DFT results

Task: estimate the MACE-MPA-0 (machine-learned potential) result for CdSc2SnO6 [P-6m2].
Answer: unit-cell volume 136.5 Å³, number of atoms in the cell 10 and volume per atom 13.65 Å³

Task: estimate the r²SCAN result for Li2Ge4O9 [Pca2_1].
Answer: unit-cell volume (Z = 4) 686.4 Å³

Task: estimate the r²SCAN result for NaZnRhF6 [P-31c].
Answer: unit-cell volume (18 atoms) 232.4 Å³

Q: What does r2SCAN+SOC give for Y4PNS2 [P2/m]?
A: The unit-cell volume (Z = 1) is 159.8 Å³ and the volume per atom is 19.98 Å³.

Q: What does PBEsol give for Cd2Zn6Se5STe2 [Cm]?
A: The unit-cell volume is 791.1 Å³ and the number of atoms in the cell is 32.

Task: estimate the PBEsol result for chalcopyrite beryllium silicon nitride.
Answer: unit-cell volume (16 atoms) 133.2 Å³

Task: estimate the PET-OMAD-S (machine-learned potential) result for HgMg3S3Se [R3m].
Answer: unit-cell volume (hexagonal axes) 577.6 Å³ and number of formula units Z 3

Task: estimate the r2SCAN+rVV10 result for Mg7Sc14Zr2Te28Se4 [Cmm2].
Answer: unit-cell volume 3372 Å³ and number of formula units Z 2

Task: estimate the r²SCAN result for YRh2Ga2 [I4/mmm].
Answer: unit-cell volume (10 atoms) 176.3 Å³

Task: estimate the r²SCAN result for Ta3Si2 [P4/mbm].
Answer: unit-cell volume (10 atoms) 156.2 Å³ and volume per atom 15.62 Å³

Q: What does r²SCAN give for Ca2Ni3Ge2 [Pmma]?
A: The unit-cell volume (Z = 2) is 248.8 Å³ and the volume per atom is 17.77 Å³.

Task: estimate the r²SCAN result for NaNbO2 [R3m].
Answer: unit-cell volume (hexagonal axes, Z = 3) 131.9 Å³

Q: What does r²SCAN give for Al4GeO8 [C2/m]?
A: The unit-cell volume (Z = 2) is 256.9 Å³ and the volume per atom is 9.880 Å³.

Q: What does PBE+D3(BJ) give for SnMoS4 [Cm]?
A: The unit-cell volume (Z = 2) is 234.1 Å³ and the volume per atom is 19.51 Å³.

Task: estimate the LDA result for Y2RuGe2 [C2/m].
Answer: unit-cell volume 391.2 Å³, number of formula units Z 4 and volume per atom 19.56 Å³

Task: estimate the r²SCAN result for IrTa2Ge2 [C2/m].
Answer: unit-cell volume (20 atoms) 326.1 Å³ and volume per atom 16.30 Å³

Task: estimate the MACE-MPA-0 (machine-learned potential) result for Hf5Fe [C2/m].
Answer: unit-cell volume (Z = 2) 238.4 Å³

Task: estimate the r2SCAN+rVV10 result for C26H20FeN10O4S2 [P-1].
Answer: unit-cell volume 672.8 Å³ and number of formula units Z 1

Q: What does PBEsol give for Ga4S4SeTe [C2/m]?
A: The unit-cell volume is 382.7 Å³ and the number of formula units Z is 2.

Q: What does r2SCAN+rVV10 give for AcO [R3m]?
A: The unit-cell volume (hexagonal axes) is 2617 Å³ and the number of atoms in the cell is 114.

Task: estimate the PBEsol result for δ-AuSn [P63/mmc].
Answer: unit-cell volume 90.18 Å³ and number of atoms in the cell 4

Task: estimate the PBEsol result for KGeAs [R3m].
Answer: unit-cell volume (hexagonal axes, 9 atoms) 241.3 Å³ and volume per atom 26.81 Å³

Q: What does r²SCAN give for Ac2MgIn [Fm-3m]?
A: The unit-cell volume is 557.3 Å³, the number of atoms in the cell is 16 and the volume per atom is 34.83 Å³.

Task: estimate the r²SCAN result for AgAu2Al [P63/mmc].
Answer: unit-cell volume (Z = 2) 143.1 Å³ and volume per atom 17.89 Å³

Q: What does r²SCAN give for BeAlB [F-43m]?
A: The unit-cell volume (12 atoms) is 121.3 Å³.

Task: estimate the r2SCAN+rVV10 result for Mg3Cd [Pm-3m].
Answer: unit-cell volume 85.37 Å³, number of formula units Z 1 and volume per atom 21.34 Å³

Q: What does PET-OMAD-S (machine-learned potential) give for ordered Ta0.5Nb0.5N [Pc]?
A: The unit-cell volume is 85.36 Å³ and the number of atoms in the cell is 8.

Task: estimate the revPBE result for CaF2 (calcium fluoride) [Pmc2_1].
Answer: unit-cell volume (Z = 2) 90.27 Å³ and volume per atom 15.04 Å³

Task: estimate the LDA result for Fe4TiSi3 [P4/mmm].
Answer: unit-cell volume (8 atoms) 83.54 Å³

Q: What does r2SCAN+U give for Cs3NiO2(O2)2 [C2/c]?
A: The unit-cell volume is 937.6 Å³ and the number of atoms in the cell is 40.

Task: estimate the PET-OMAD-S (machine-learned potential) result for CsRbNbI6 [F-43m].
Answer: unit-cell volume (36 atoms) 1427 Å³

Q: What does r²SCAN give for LaScP2 [R-3m]?
A: The unit-cell volume (hexagonal axes) is 277.7 Å³ and the number of formula units Z is 3.